* lithium niobate-type MgTiO₃, chlorine dopant on an oxygen site (Cl(O)): r2SCAN with HSE06 band edges (remark: further charges may be stable) (+1/0) donor level above the valence band 4.27 eV, (+1/0) donor level below the conduction band 0.84 eV
* As₂Se₃ (#12), fluorine dopant on a selenium site (F(Se)), Wyckoff site 4i, x = 0.27, y = 0, z = 0.33: DD-RSH-CAM (+1/-1) transition level above the valence band 0.66 eV, (+1/-1) transition level below the conduction band 0.22 eV
* YP₅ (#11), carbon dopant on a phosphorus site (C(P)), Wyckoff position 4f (0.38, 0.59, 0.05): r2SCAN with HSE06 band edges (+1/0) donor level above the valence band 0.21 eV, (+1/0) donor level below the conduction band 0.50 eV, (0/-1) acceptor level above the valence band 0.39 eV, (0/-1) acceptor level below the conduction band 0.32 eV
* m-ZrO₂, complex formed by a silicon dopant on a zirconium site and a tantalum dopant on a zirconium site (Si(Zr)–Ta(Zr)): DFT-r2SCAN (remark: some electrons of Si_Zr–Ta_Zr(-2) may be the host's own) (-1/-2) double acceptor level above the valence band 4.25 eV
* HfZr₃O₈ (#121), hafnium antisite on the zirconium site (Hf(Zr)), Wyckoff position 4d (0, 0.5, 0.25): r2SCAN with HSE06 band edges (remark: Its formation energy is below zero at every Fermi level, so either the crystal takes up this defect in bulk, or a competing phase that would limit it isn't listed) (+2/0) transition level above the valence band 1.23 eV, (+2/0) transition level below the conduction band 4.60 eV
* Si₃₃.₃₃O₆₆.₆₇ glass, nickel interstitial (Niᵢ), mean across sites: DFT-r2SCAN (remark: the same calculation in HSE06 failed its lab check; a learned potential made the glass) (+2/+1) double donor level above the valence band 1.07 eV, (+1/0) donor level above the valence band 3.65 eV
* CuBS2 (I-42d), N on S's site: DFT-HSE06 (remark: further charges may be stable) (0/-1) acceptor level above the valence band 0.34 eV, (0/-1) acceptor level below the conduction band 2.42 eV
* KGeH3 (P21/m), Li on Ge's site: DFT-HSE06 (+1/-1) transition level above the valence band 2.07 eV, (+1/-1) transition level below the conduction band 1.04 eV
* Ca3BN3 (P4/mmm), interstitial Ca: r2SCAN with HSE06 band edges (remark: further charges may be stable) (+2/+1) double donor level above the valence band 1.23 eV, (+2/+1) double donor level below the conduction band 0.09 eV
* fluorite CaF₂, fluorine-site vacancy (V(F)): PBE0 (+1/0) donor level above the valence band 8.06 eV, (0/-1) acceptor level above the valence band 8.96 eV
* zinc-blende GeSi, yttrium dopant on a germanium site (Y(Ge)): r2SCAN with HSE06 band edges (0/-1) acceptor level above the valence band 0.41 eV, (0/-1) acceptor level below the conduction band 0.69 eV
* Sc11Nb3O24 (P1), interstitial H: DFT-HSE06 (+1/-1) transition level above the valence band 3.64 eV, (+1/-1) transition level below the conduction band 0.88 eV
* InGaZnO4 (P2/m), Sn on In's site next to a vacancy of Zn, an ordered alloy: DFT-HSE06 (remark: the host may rearrange around Sn_In–v_Zn(+1); Sn_In–v_Zn can rearrange into a lower defect) (+1/-1) transition level above the valence band 0.85 eV, (+1/-1) transition level below the conduction band 2.13 eV
* β-Si₃N₄, complex formed by an oxygen interstitial and an oxygen interstitial (Oᵢ–Oᵢ): DFT-r2SCAN (remark: O_i–O_i can rearrange into a lower defect) (0/-1) acceptor level above the valence band 1.34 eV, (-1/-2) double acceptor level above the valence band 1.98 eV
* Sr₃GeO₅ (#130), germanium-site vacancy (V(Ge)): r2SCAN with HSE06 band edges (-1/-2) double acceptor level above the valence band 1.92 eV, (-1/-2) double acceptor level below the conduction band 2.71 eV, (-2/-3) triple acceptor level above the valence band 2.41 eV, (-2/-3) triple acceptor level below the conduction band 2.21 eV, (-3/-4) transition level above the valence band 2.57 eV, (-3/-4) transition level below the conduction band 2.05 eV
* monoclinic HfO₂ (#14), complex formed by a hydrogen interstitial and a nitrogen interstitial (Hᵢ–Nᵢ): DFT-r2SCAN (remark: H_i–N_i(-2) can rearrange into a lower defect; the host may rearrange around H_i–N_i(-2); the host may rearrange around H_i–N_i(-4); H_i–N_i(-4) may not be converged; H_i–N_i can rearrange into a lower defect) (-2/-4) transition level above the valence band 4.33 eV